r2SCAN+rVV10 predicts that InAl2Sb3 in Imm2, no. 44 has a magnetic moment of 0.00 μB/formula unit.
DFT-PBEsol predicts that Ni6AsSe2 in P-62m, no. 189 has a magnetic moment of 0.00 μB/formula unit.
DFT-r2SCAN predicts that PbZr2GeO8 in I-42m, no. 121 has a magnetic moment of 0.00 μB/formula unit.
r2SCAN+rVV10 predicts that Fe3Al2Si in P6_3/mmc, no. 194 (remark: other calculations of this phase find no net moment) has a magnetic moment of 5.34 μB/formula unit.
GAM gives Ta8VCrC8 in P4/m (remark: another spin order may be lower) a magnetic moment of 2.35 μB/formula unit.
DFT-PBEsol gives HfZr2Co3 in P-3m1 (remark: doubtful: the cells may be in different spin or electronic states, so their differences needn't come from the stated change) a magnetic moment of 0.03 μB/formula unit.
DFT-r2SCAN gives BiMn4O3(SeO3)3 in P1, no. 1 a magnetic moment of 9.0 μB/formula unit.
r2SCAN+rVV10 gives Pb2OF2 in C2/c a magnetic moment of 0.00 μB/formula unit.
DFT-r2SCAN gives LiAlSi2N4 in Pc, no. 7 a magnetic moment of 0.00 μB/formula unit.
HSE06+D3 predicts that GaSiAsS in R3m, no. 160 has a magnetic moment of 0.00 μB/formula unit.
r2SCAN+U predicts that Li6V2O7 in P-1, no. 2 has a magnetic moment of 0.00 μB/formula unit.
DFT-r2SCAN predicts that ScZrN2 in R-3m, no. 166 has a magnetic moment of 0.00 μB/formula unit.
DFT (LDA) gives LiNbO3-type InFeO3 (remark: not the ground state) a magnetic moment of 4.77 μB/formula unit.
WC gives HfTa2TiO8 in P2/m, no. 10 (remark: another spin order may be lower) a magnetic moment of 1.27 μB/formula unit.
DFT-r2SCAN predicts that Co4Ga3Ge in P4/mmm, no. 123 (remark: the magnetic order is undecided) has a magnetic moment of 1.6 μB/formula unit.
r2SCAN+rVV10 gives CsCuCd2Se3 in Ama2, no. 40 a magnetic moment of 0.00 μB/formula unit.
revTPSS gives Co2CuAl in Fm-3m (remark: another spin order may be lower) a magnetic moment of 1.25 μB/formula unit.
MVS predicts that RhNiCu in P3m1, no. 156 has a magnetic moment of 1.44 μB/formula unit.
r2SCAN+rVV10 gives RbCuThTe3 in Cmcm, no. 63 a magnetic moment of 0.00 μB/formula unit.
r2SCAN+SOC predicts that YFe2Ge2 in I4/mmm has a magnetic moment of 5.23 μB/formula unit.
r2SCAN+rVV10 predicts that boron sillenite (Bi12BO20) has a magnetic moment of 1.00 μB/formula unit.
r2SCAN+U gives Fe2V4O13 in P21/c a magnetic moment of 0.00 μB/formula unit.
DFT-HSE06 gives ErPdGa in Pnma (remark: other calculations of this phase find no net moment) a magnetic moment of 3.08 μB/formula unit.
DFT-PBEsol gives Ru3AgCo3 in R3m (remark: another spin order may be lower) a magnetic moment of 3.57 μB/formula unit.